Computed values

FeNi₂Al₃ (space group P4/mmm, #123) was studied in TASK, where its DOS within ~0.4 eV of E_F equals 0.465 states/eV per atom. Within r2SCAN meta-GGA, IrSn2 (space group Fm-3m) is found to have a DOS within ~0.4 eV of E_F of 0.410 states/eV per atom. Within BEEF-vdW, Fe₂Co₂Ni₃Au₅ (space group Cm, #8) is found to have a DOS within ~0.4 eV of E_F of 0.897 states/eV per atom, a spin polarization P close to the Fermi level of -64.26 % and a maximum site-projected spin moment of 2.895 μ_B. Within DFT (PBEsol), a substitutional Sn impurity at the Si site (Sn_Si) in CaPtSi (space group P2₁3, #198) (1 out of 16) is found to have a DOS within ~0.4 eV of E_F of 0.327 states/eV per atom. Within r2SCAN+SOC, CaNiGa₄ (space group Pmma, #51) is found to have a DOS within ~0.4 eV of E_F of 0.288 states/eV per atom. Within DFT-LDA, Zn substituting for Pd (site 4 of 4) in RhPt4Pd7 (space group P-3m1) (3.57% Zn) is found to have a DOS within ~0.4 eV of E_F of 1.601 states/eV per atom. Within r2SCAN meta-GGA, MgMnSn (space group P4/nmm) (spins alternating (100) planes) is found to have a DOS within ~0.4 eV of E_F of 0.369 states/eV per atom and a maximum site-projected spin moment of 3.629 μ_B. Within HSE06 hybrid DFT, HfZrTi₂As₂ (space group I4mm, #107) is found to have a DOS within ~0.4 eV of E_F of 0.415 states/eV per atom. V substituting for Si in ZrNi2Si2 (space group I4/mmm) (1 in 10) was studied in r2SCAN+rVV10+SOC, where its DOS within ~0.4 eV of E_F equals 0.615 states/eV per atom. Within r2SCAN+rVV10+SOC, MgY₂Rh (space group P4/mmm, #123) is found to have a DOS within ~0.4 eV of E_F of 0.700 states/eV per atom. Within DFT-LDA, Ti₆Mn₃Tl₂In (space group Cmmm, #65) is found to have a DOS within ~0.4 eV of E_F of 0.662 states/eV per atom. WSi₂C₃ (space group P3m1, #156) was studied in TM, where its DOS within ~0.4 eV of E_F equals 0.312 states/eV per atom. A substitutional Se impurity at the O site (Se_O) (site 1 of 2) in Nb₄O₅ (space group P4₂/nmc, #137) (1 out of 20) was studied in HSE12, where its DOS within ~0.4 eV of E_F equals 0.141 states/eV per atom. Within HSE06 hybrid DFT, BaMg6Ag4 (space group P-6m2) is found to have a DOS within ~0.4 eV of E_F of 0.479 states/eV per atom. Within DFT (PBEsol), CrAu₂ (space group Pnma, #62) (pressure: 12 GPa) is found to have a DOS within ~0.4 eV of E_F of 0.680 states/eV per atom and a maximum site-projected spin moment of 3.218 μ_B. Within DFT-LDA, a substitutional Si impurity at the Ge site (Si_Ge) in ScZn₂Ge (space group P4/mmm, #123) (1 out of 8) is found to have a DOS within ~0.4 eV of E_F of 0.311 states/eV per atom. Sc₄Ru₃Pd (space group I4/mmm, #139) was studied in WC, where its DOS within ~0.4 eV of E_F equals 0.612 states/eV per atom. Within r2SCAN meta-GGA, a substitutional Ga impurity at the Zn site (Ga_Zn) in Ba₄ZnIn₂ (space group I4/mmm, #139) (1 out of 4) is found to have a DOS within ~0.4 eV of E_F of 0.872 states/eV per atom. Within r2SCAN meta-GGA, a neutral Rh-on-Ge antisite in CaRh2GaGe (space group I4mm) (25-atom cell) is found to have a DOS within ~0.4 eV of E_F of 0.436 states/eV per atom. Within r2SCAN meta-GGA, Mg substituting for In in Ni3InSn2 (space group P6/mmm) (1 in 6) is found to have a DOS within ~0.4 eV of E_F of 0.411 states/eV per atom. A substitutional In impurity at the Sn site (In_Sn) in Fe₃SnC (space group Pm3̄m, #221) (1 out of 8) was studied in r2SCAN meta-GGA (remark: doubtful: the cells may be in different spin or electronic states, so their differences needn't come from the stated change), where its DOS within ~0.4 eV of E_F equals 0.668 states/eV per atom. ReCr5 (space group P2/m) was studied in DFT (PBEsol) (remark: doubtful: it relaxed to a cell whose proportions differ from the given one's by over 8%), where its DOS within ~0.4 eV of E_F equals 0.939 states/eV per atom, its maximum zone-centre vibrational frequency of the computational cell equals 332.7 cm⁻¹ and its maximum site-projected spin moment equals 0.512 μ_B. Within rVV10, the neutral Cu vacancy (V_Cu) in YCu₂Sb₂S₂O₄ (space group I4/mmm, #139) (supercell size: 44 atoms) is found to have a DOS within ~0.4 eV of E_F of 0.375 states/eV per atom. mu-Nb₆Ni₇ was studied in DFT (PBEsol), where its DOS within ~0.4 eV of E_F equals 1.105 states/eV per atom. Within DFT (PBEsol), a substitutional Co impurity at the Cu site (Co_Cu) (site 1 of 2) in Sr₂Cu₃O₅ (space group Cmmm, #65) (1 out of 12) is found to have a DOS within ~0.4 eV of E_F of 0.339 states/eV per atom, a spin polarization P close to the Fermi level of -27.18 %, a total spin moment m_s of the cell of 2.487 μ_B and a maximum site-projected spin moment of 1.637 μ_B. G-phase Ti₆Ni₇Al₁₆ was studied in HSE06 hybrid DFT, where its DOS within ~0.4 eV of E_F equals 0.261 states/eV per atom. A substitutional Ni impurity at the Al site (Ni_Al) (4-fold site) in Sr₂Pt₄Al₃Si (space group C222, #21) (1 out of 9) was studied in r2SCAN meta-GGA, where its DOS within ~0.4 eV of E_F equals 0.456 states/eV per atom. TiPtCu₄ (space group F4̄3m, #216) was studied in DFT-LDA, where its DOS within ~0.4 eV of E_F equals 0.499 states/eV per atom. TaWSSe₃ (space group P3̄m1, #164) (pressure: 4 GPa) was studied in rVV10, where its DOS within ~0.4 eV of E_F equals 0.351 states/eV per atom. A neutral Sr self-interstitial (Srᵢ) in Sr₂Zn₄InAl₃ (space group P4̄m2, #115) (supercell size: 30 atoms) was studied in rev-vdW-DF2, where its DOS within ~0.4 eV of E_F equals 0.385 states/eV per atom. A substitutional W impurity at the Cr site (W_Cr) in chromium mononitride (CrN) (space group I4/m, #87) (1 out of 12) was studied in DFT (PBEsol), where its DOS within ~0.4 eV of E_F equals 0.693 states/eV per atom. Within HSE06 hybrid DFT, HfNb₂O₄ (space group I4₁/amd, #141) (at the lattice parameters of HfV₂O₄) is found to have a DOS within ~0.4 eV of E_F of 0.225 states/eV per atom.